First-principles data

Formula, System, Theory, Remark, "Pairing energy (Fermi level at the conduction band minimum, > 0 is attractive) [eV]"
hexagonal germania, P at the Ge position neighboring a vacant Ge site, HSE06, P_Ge–v_Ge(-3) may not be converged; P_Ge–v_Ge can rearrange into a lower defect; the host may rearrange around P_Ge(-1); v_Ge(-4) may not be converged; v_Ge can rearrange into a lower defect, 2.51